1. LaP3O9 [C2221]: DFT-HSE06 unit cell volume 734.8 Å³, number of atoms in the cell 52
2. HfSSe [#156]: PBE+D3(BJ) unit cell volume (Z = 1) 68.58 Å³